According to r²SCAN, Hf2In3 in No. 83 has a shear modulus of 54.9 GPa, a Young's modulus of 139 GPa, a Poisson ratio of 0.27, a density of 10.8 g/cm³, a hydrostatic bulk modulus of 99.2 GPa and a universal anisotropy index of 0.33.
According to r²SCAN, AgAu4In in No. 65 has an absorption of a small sphere in water (400 to 700 nm) of 28 μm²/μm³ and an absorption of a small sphere in water (700 to 1350 nm) of 1.8 μm²/μm³.
At the r²SCAN level, Sc2PtAg in No. 123 shows a states at the Fermi level per eV per atom of its element (Sc 3d) of 0.75, a states at the Fermi level per eV per atom of its element (Pt 5d) of 0.22 and a states at the Fermi level per eV per atom of its element (Ag 4d) of 0.077.
According to r²SCAN+rVV10, C14H12Cl2N2 in No. 14 has an energy above hull of 314 meV/atom, a cohesive energy of 4.95 eV/atom and a density of 1.54 g/cm³.